DFT results

Within r2SCAN, RuSbP (P21/c, no. 14) is found to have a colour CIELAB (L*) of 70, a colour CIELAB (a*) of 0.00, a colour CIELAB (b*) of -2 and a colour CIELAB (C*) of 2.
Rh6Ga5 (Immm, no. 71) was studied in r2SCAN, where its colour CIELAB (L*) equals 75, its colour CIELAB (a*) equals 2, its colour CIELAB (b*) equals 2 and its colour CIELAB (C*) equals 3.
Within r2SCAN, Ce2Ni21B6 (Fm-3m, no. 225) is found to have a colour CIELAB (L*) of 79, a colour CIELAB (a*) of 0.00, a colour CIELAB (b*) of 1 and a colour CIELAB (C*) of 1.
YMg6Ag4 (P-6m2, no. 187) was studied in r2SCAN, where its colour CIELAB (L*) equals 84, its colour CIELAB (a*) equals 1, its colour CIELAB (b*) equals -1 and its colour CIELAB (C*) equals 1.
Sr2CaAu (Cmcm, no. 63) was studied in r2SCAN, where its colour CIELAB (L*) equals 86, its colour CIELAB (a*) equals -1, its colour CIELAB (b*) equals 7 and its colour CIELAB (C*) equals 7.
Within r2SCAN+rVV10, Ac2SI2 (R-3m) is found to have a colour CIELAB (L*) of 61, a colour CIELAB (a*) of -10, a colour CIELAB (b*) of 13 and a colour CIELAB (C*) of 16.
Ni2PtAl (I-4m2, no. 119) was studied in r2SCAN, where its colour CIELAB (L*) equals 84, its colour CIELAB (a*) equals 0.00, its colour CIELAB (b*) equals 4 and its colour CIELAB (C*) equals 4.
Within r2SCAN, Th11Ru12C18 (I-43m) is found to have a colour CIELAB (L*) of 75, a colour CIELAB (a*) of 2, a colour CIELAB (b*) of 2 and a colour CIELAB (C*) of 3.